V4C2AsS (space group P-6m2); DFT (r2SCAN); net magnetic moment μ: 0.00 μB per atom
VPd2Ag (space group I4/mmm), on the lattice of VPd2Cu; DFT (r2SCAN); net magnetic moment μ: 0.00 μB per atom
Na3OI (space group Pnma); DFT (r2SCAN); net magnetic moment μ: 0.00 μB per atom
half-Heusler ErNiSb (space group F-43m), +1% biaxial strain in the (110) plane; HSE12s; net magnetic moment μ: 1.00 μB per atom